DFT results

r²SCAN+rVV10 run on I4/mcm CuAl2(101) on Fm-3m RbI(100) (remark: this method failed a lab check: work of separation) finished: work per unit area to separate the interface into two free surfaces = 0.263 J m⁻²
r²SCAN+rVV10 run on Pm-3m NiAl(110)/R-3m Ge4As2Te7(0001) interface (remark: this method failed a lab check: work of separation) finished: work per unit area to separate the interface into two free surfaces = 0.93 J m⁻²
r²SCAN+rVV10 run on I4/mcm W5Si3(101)/P63/m Nb3Se4(10-10) interface finished: work per unit area to separate the interface into two free surfaces = 2.27 J m⁻², shortest film–substrate distance = 2.45 Å, V_CPD = 1.04 eV
r²SCAN+rVV10 run on F-43m GaAs(110)/Fm-3m MgSe(100) interface finished: work per unit area to separate the interface into two free surfaces = 0.521 J m⁻², shortest film–substrate distance = 2.68 Å, interface dipole = 0.958 eV
r²SCAN+rVV10 run on Pm-3m TlBr(100)/Cmc21 SrBi2Ta2O9(100) interface finished: work per unit area to separate the interface into two free surfaces = 0.355 J m⁻², shortest film–substrate distance = 2.72 Å, interface dipole = -0.892 eV
r²SCAN+rVV10 run on P63/mmc Ti3AlC2(0001) on R-3m Ba2NF(0001) (remark: this method failed a lab check: work of separation) finished: work per unit area to separate the interface into two free surfaces = 1.68 J m⁻²
r²SCAN+rVV10 run on Pca21 PtGeSe(100) on Fd-3m Si(100), fit 2 finished: work per unit area to separate the interface into two free surfaces = 2.15 J m⁻², shortest film–substrate distance = 2.33 Å, interface dipole = 0.0970 eV
r²SCAN+rVV10 run on Fm-3m Cu(111) on Fm-3m TaN(100), fit 2 finished: work per unit area to separate the interface into two free surfaces = 2.34 J m⁻², shortest film–substrate distance = 2.59 Å, V_CPD = 1.88 eV